Crystal & Symmetry & System & lab value & Functional & Remark & Result \\
\hline
orthorhombic TaTi$_{2}$La$_{3}$O$_{11}$ & Pmc2$_{1}$ & - & - & r²SCAN & - & bulk modulus B$_{0}$ 141 GPa \\
V8TeSe3 & I4mm & - & - & HSE06+D3(BJ) & - & average volume per atom 14.9 Å^3/atom \\
trigonal Pd$_{2}$MgLaGe$_{2}$ & P-3m1 & - & - & r²SCAN & - & CIE 1976 lightness 67; color coordinate a* 0.00; CIE b* 0.00; chroma (C*$_{ab}$) 0.00 \\
rhombohedral PdFe$_{2}$MgO$_{6}$ & R3 & for T = 300 K & - & r²SCAN+U & - & median free path of the heat carriers 68 nm; thermal-conductivity-weighted median phonon group velocity 3.9 km s⁻¹; median phonon scattering time for heat-carrying modes 16 ps \\
tetragonal Lu$_{5}$Si$_{3}$O & I4/mcm & - & - & r²SCAN & - & saturation magnetic polarisation J$_{s}$ 0.062 T; Fermi-level spin polarization 71 % \\
hexagonal Al$_{3}$Mg$_{6}$Sr$_{2}$ & P-62m & - & - & r²SCAN & - & imaginary part of the interband dielectric function at 3 eV 9.7; imaginary part of the interband dielectric function at 5 eV 2.1 \\
monoclinic SnGeTe$_{2}$ & Pm & (010) surface plane, terminated by half a plane of SnTe, with GeTe beneath & - & r²SCAN+rVV10 & - & average surface stress (f$_{xx}$ + f$_{yy}$)/2 (positive in tension) 0.1 N/m \\
P63mc InN(0001)A on R-3m Sb2Te3(0001) & - & - & - & r²SCAN+rVV10 & - & work of separation 1.09 J/m^2; shortest interatomic distance across the interface 2.03 Å; dipole-induced potential shift at the interface -0.125 eV \\
Ti6MnAs2 & P-62m & - & - & r²SCAN & - & N_3d(E$_{F}$) of Ti in states/(eV·Ti atom) 0.81; N_3d(E$_{F}$) of Mn in states/(eV·Mn atom) 0.51; N_4s(E$_{F}$) of As in states/(eV·As atom) 0.006; N_4p(E$_{F}$) of As in states/(eV·As atom) 0.062 \\
trigonal AlInAg$_{2}$O$_{4}$ & P-3m1 & Ag monovacancy & - & r²SCAN with HSE06 band edges & further charges may be stable & 300 K emission peak width (FWHM) for capture of a CBM electron by the 0 charge state 0.55 eV \\
orthorhombic Ga$_{5}$Ag$_{2}$Ba & Immm & - & - & r²SCAN & - & bulk modulus B$_{0}$ 59 GPa \\
monoclinic C$_{9}$H$_{8}$N$_{2}$O & P2$_{1}$ & - & - & r²SCAN+rVV10 & - & formation energy -0.10 eV per atom \\
Sr2Ni3Ag4 & Fmmm & - & - & LDA & doubtful: it includes the strain energy of another functional's geometry & formation energy -0.02 eV per atom \\
orthorhombic RbSF$_{5}$ & Pnma & - & - & r²SCAN & - & E_above_hull 0.0 meV atom⁻¹; atomisation energy per atom 3.29 eV per atom; calculated density 3.07 g/cm3 \\
rhombohedral Ni$_{2}$Ba$_{2}$Ge & R-3m & (0001) surface plane, Ba-terminated, with Ni beneath & - & r²SCAN+rVV10 & - & E$_{vac}$ − E$_{F}$ 2.89 eV \\
HfO$_{2}$ & - & O diffusion via vacancies, polar orthorhombic, q = +2 & - & CCSD(T) embedded in RPA+ & not checked against measurements & activation energy for one hop over the second-shortest distance (2.54 Å) 0.54 eV \\
cubic InN & - & -1.5% (110) biaxial strain & - & SevenNet-l3i5 (machine-learned potential) & - & lowest zone-centre optic mode frequency (negative when imaginary) 435.6 cm⁻¹ \\
cubic Rh$_{6}$Mg$_{2}$N & Fm-3m & - & - & r²SCAN & - & ⟨q$_{Bader}$⟩(Mg) 1.62 e; ⟨q$_{Bader}$⟩(Rh) -0.38 e; ⟨q$_{Bader}$⟩(N) -0.95 e \\
LiH & Fm-3m & - & - & HSE06 & - & computed bandgap energy 3.95 eV \\
monoclinic TiHfTe$_{4}$ & P2/m & - & - & r²SCAN+rVV10 & - & elastic stiffness constant C$_{46}$ -5.1 GPa \\
VFe3Pt4 & Pmma & - & - & r²SCAN & - & ⟨q$_{Bader}$⟩(V) 1.28 e; ⟨q$_{Bader}$⟩(Fe) 0.73 e; ⟨q$_{Bader}$⟩(Pt) -0.87 e \\
tetragonal Y$_{5}$BS$_{4}$ & I4/m & - & - & r²SCAN & - & magnitude of e²qQ/h at the S site 2.32 MHz; highest-frequency S NQR line 1.20 MHz \\
monoclinic W$_{2}$InNaO$_{8}$ & P2/c & - & - & r²SCAN & - & vibrational frequency with the highest IR intensity 590 cm⁻¹; integrated molar absorption coefficient of the strongest IR band 1675 km/mol; IR intensity summed over all modes 9765 km/mol; largest ω$_{LO}$ among the polar modes 990 cm⁻¹ \\
CsNpPuO6 & C2/m & - & - & r²SCAN & - & E_above_hull 39 meV atom⁻¹; atomisation energy per atom 5.73 eV per atom; calculated density 6.89 g/cm3 \\
tetragonal ZnNb$_{2}$Ti & P4mm & - & - & r²SCAN & - & imaginary part of the interband dielectric function at 0.5 eV 108; imaginary part of the interband dielectric function at 0.75 eV 54; imaginary part of the interband dielectric function at 1 eV 42; imaginary part of the interband dielectric function at 1.25 eV 34; imaginary part of the interband dielectric function at 1.5 eV 31; imaginary part of the interband dielectric function at 2 eV 24 \\
monoclinic Er$_{2}$S$_{3}$ & P2$_{1}$/m & - & Er2S3 (monoclinic, P21/m): density 6.21 g/cm³ (theoretical density) & r²SCAN & 4f levels left out & E_above_hull 17 meV atom⁻¹; calculated density 6.38 g/cm3 \\
tetragonal AlPt$_{2}$MgCa & I-4m2 & - & - & optPBE-vdW & - & lowest zone-centre optic mode frequency (negative when imaginary) 90.02 cm⁻¹ \\
Ba6Pd2PtAu & R3 & - & - & r²SCAN & - & mean Ba Bader volume 37.4 Å³; mean Pd Bader volume 45.3 Å³; mean Pt Bader volume 45.0 Å³; mean Au Bader volume 48.2 Å³ \\
cubic Zn$_{4}$OS$_{3}$ & P-43m & - & - & r²SCAN & signs depend on the cell's orientation & piezoelectric strain constant d14 -5.3 pC/N \\
Mg2GaSn2 & Cmc21 & - & - & r²SCAN & - & hyperbolic bandwidth 0.00 eV; avg. Im ε$_{inter}$ for λ from 800 to 2500 nm 96 \\
FeTa2S6 & Cm & (010) surface, no spin & - & r²SCAN & - & surface formation energy 1.01 J/m^2 \\
orthorhombic BaNaP$_{3}$O$_{9}$ & P2$_{1}$2$_{1}$2$_{1}$ & self-trapped hole polaron & - & r²SCAN & - & polaron stabilization energy 1.28 eV; level energy relative to the VBM (E − E$_{VBM}$) 2.80 eV; lattice distortion energy 1.52 eV \\